| formula | symmetry | functional | result |
|---|---|---|---|
| Ti3MoCu2 | P-3m1 | PET-OMat-S (machine-learned potential) | volume of the unit cell (6 atoms) 89.28 Å³ |
| Bi2Se3S | Cm | r2SCAN+D3(BJ) | unit-cell volume 645.6 Å³; number of formula units Z 4 |
| Co2NbGa | Fm-3m | r²SCAN | cell volume V (16 atoms) 207.8 Å³; volume per atom 12.99 Å³ |
| Mg2Sc2Li | I4/mmm | PBEsol | unit-cell volume 217.0 Å³; number of formula units Z 2 |
| NbCoPtSi2 | I-4m2 | PBEsol | unit cell volume 138.3 Å³; number of formula units Z 2 |
| NbBS | R-3m | r2SCAN+rVV10 | unit cell volume (hexagonal axes) 253.8 Å³; number of atoms in the cell 18 |
| Cd(C4H4N2)(SCN)2 | P21/m | r2SCAN+D4 | volume of the unit cell 468.2 Å³; number of atoms in the cell 34 |
| Ba3CaZn2N4 | Amm2 | PBE | conventional cell volume 429.8 Å³; number of formula units Z 2 |
| CdZnTe2 | P3m1 | r²SCAN | unit cell volume 382.3 Å³; number of formula units Z 3 |
| NbMnCoAl | F-43m | PBEsol | volume of the unit cell (16 atoms) 204.1 Å³ |
| NiPd3Cu2 | Cmmm | PBEsol | cell volume 154.6 Å³; number of formula units Z 2 |
| Cd3SSe2 | P-3m1 | PBE | volume of the conventional unit cell (Z = 1) 136.2 Å³; volume per atom 22.69 Å³ |